| Crystal | Symmetry | Functional | Result |
|---|---|---|---|
| K3SmGa3B12S12I | P6322 | HSE06+D3 | unit cell volume 1282 Å³; number of formula units Z 2; volume per atom 20.03 Å³ |
| MgCd3B8 | P6/mmm | DFT-r2SCAN | unit cell volume 128.7 Å³; number of atoms in the cell 12 |
| Mg2SiGeAs4 | I-4 | DFT-r2SCAN | unit cell volume 384.3 Å³; number of formula units Z 2; volume per atom 24.02 Å³ |
| PdAu₂AgIn | P3m1 | DFT-HSE06 | unit cell volume 98.87 Å³; number of formula units Z 1 |
| InGa₂AsSb₂ | P3m1 | PBE+D3 | unit cell volume (Z = 1) 177.7 Å³ |
| Cd₂InBi | P4/mmm | DFT-HSE06 | unit cell volume 105.3 Å³; number of atoms in the cell 4; volume per atom 26.31 Å³ |
| chalcopyrite magnesium germanium diphosphide | - | PET-MAD-S 1.6 (machine-learned potential) | unit cell volume 355.0 Å³; number of formula units Z 4 |
| Ti₃Mo₂ | R3̄m | DFT-r2SCAN | unit cell volume (hexagonal axes, Z = 3) 243.9 Å³; volume per atom 16.26 Å³ |
| wurtzite gallium(III) arsenide | - | SevenNet-l3i5 (machine-learned potential) | unit cell volume (Z = 2) 95.16 Å³ |
| Sc₂InN₃ | C2/m | DFT-PBEsol | unit cell volume (Z = 4) 279.1 Å³; volume per atom 11.63 Å³ |
| AgZn₂InS₄ | I4̄2m | DFT-HSE06 | unit cell volume 355.4 Å³; number of formula units Z 2; volume per atom 22.21 Å³ |
| Ba₂AgF₈ | Immm | DFT-r2SCAN | unit cell volume (Z = 2) 337.5 Å³ |